Computed values

compound; space group; theory; result
NiPd4Zn5; P4/mmm; r²SCAN; "number of electrons in occupied 3d states per Ni atom 9.1; DOS-weighted average of E − EF over occupied Ni 3d states -1.70 eV; number of electrons in occupied 4d states per Pd atom 9.6; DOS-weighted average of E − EF over occupied Pd 4d states -3.45 eV; number of electrons in occupied 3d states per Zn atom 10; DOS-weighted average of E − EF over occupied Zn 3d states -7.53 eV"
SrAu7In2Si2; C2/m; r²SCAN; "number of electrons in occupied 5d states per Au atom 9.7; DOS-weighted average of E − EF over occupied Au 5d states -4.98 eV; number of electrons in occupied 5s states per In atom 1.5; DOS-weighted average of E − EF over occupied In 5s states -5.28 eV; number of electrons in occupied 5p states per In atom 2.0; DOS-weighted average of E − EF over occupied In 5p states -3.54 eV"
In12Ga4Rh2O15; Pmn2_1, no. 31; r²SCAN; "number of electrons in occupied 4p states per Ga atom 0.8; occupied Ga 4p band center relative to the valence band maximum -4.70 eV; number of electrons in occupied 4d states per Rh atom 8.4; occupied Rh 4d band center relative to the valence band maximum -1.85 eV; number of electrons in occupied 2p states per O atom 4.9; occupied O 2p band center relative to the valence band maximum -3.76 eV"
Sr2Pd3SnGe4; P-4m2, no. 115; r²SCAN; "number of electrons in occupied 4s states per Ge atom 1.5; DOS-weighted average of E − EF over occupied Ge 4s states -8.53 eV; number of electrons in occupied 4p states per Ge atom 3.0; DOS-weighted average of E − EF over occupied Ge 4p states -3.01 eV"
BaAuGe2; Cmcm, no. 63; r²SCAN; "number of electrons in occupied 4p states per Ge atom 3.2; DOS-weighted average of E − EF over occupied Ge 4p states -2.90 eV"
ScZr14Nb; Amm2, no. 38; r²SCAN; "number of electrons in occupied 3d states per Sc atom 1.8; DOS-weighted average of E − EF over occupied Sc 3d states -1.19 eV; number of electrons in occupied 4d states per Zr atom 3.1; DOS-weighted average of E − EF over occupied Zr 4d states -1.39 eV; number of electrons in occupied 4d states per Nb atom 4.4; DOS-weighted average of E − EF over occupied Nb 4d states -1.51 eV"
SrCaCo(PO4)2; P-1, no. 2; r²SCAN+U; "number of electrons in occupied 3d states per Co atom 7.2; occupied Co 3d band center relative to the valence band maximum -2.41 eV; number of electrons in occupied 3p states per P atom 1.0; occupied P 3p band center relative to the valence band maximum -5.37 eV; number of electrons in occupied 2p states per O atom 5.1; occupied O 2p band center relative to the valence band maximum -3.11 eV"
K2As2P; Fmmm, no. 69; r²SCAN+rVV10; "number of electrons in occupied 3p states per P atom 3.8; occupied P 3p band center relative to the valence band maximum -3.12 eV"
Ca3AlP3; P-1, no. 2; r²SCAN+rVV10; "number of electrons in occupied 3p states per Al atom 1.9; number of electrons in occupied 3p states per P atom 4.7; occupied P 3p band center relative to the valence band maximum -1.47 eV"
Hg2Tl6SeS2; C2/m, no. 12; r²SCAN+rVV10; "number of electrons in occupied 5d states per Hg atom 9.9; occupied Hg 5d band center relative to the valence band maximum -7.12 eV; number of electrons in occupied 6s states per Tl atom 1.8; occupied Tl 6s band center relative to the valence band maximum -5.22 eV; number of electrons in occupied 6p states per Tl atom 1.2; number of electrons in occupied 4p states per Se atom 4.5"
Ba3Ag2Ga2; C2/m, no. 12; r²SCAN; "number of electrons in occupied 4p states per Ga atom 2.8; DOS-weighted average of E − EF over occupied Ga 4p states -2.06 eV"
La5AuTe4; I4/m, no. 87; r²SCAN+rVV10; "number of electrons in occupied 5d states per La atom 2.2; DOS-weighted average of E − EF over occupied La 5d states -2.57 eV; number of electrons in occupied 4f states per La atom 0.2; DOS-weighted average of E − EF over occupied La 4f states -2.37 eV; number of electrons in occupied 5d states per Au atom 9.5; DOS-weighted average of E − EF over occupied Au 5d states -4.88 eV"